Simulation summary

1. SrZrO3 [R-3c]: MACE-MPA-0 (machine-learned potential) unit cell volume (hexagonal axes) 433.3 Å³, number of formula units Z 6, volume per atom 14.44 Å³